Computed values

crystal & space group & system & method & result \\
\hline
Ca2AuN & Cmcm & conduction-band electrons & HSE06 + SOC & thermoelectric power at 900 K and a carrier density of 1e+21 cm⁻³ -57 μV/K \\
Ga2Al2As2O9 & Pbam & holes & HSE06 + SOC & thermoelectric power at 900 K and a carrier density of 1e+18 cm⁻³ 834 μV/K; thermoelectric power at 900 K and a carrier density of 1e+19 cm⁻³ 636 μV/K; thermoelectric power at 900 K and a carrier density of 1e+20 cm⁻³ 437 μV/K; thermoelectric power at 900 K and a carrier density of 1e+21 cm⁻³ 236 μV/K \\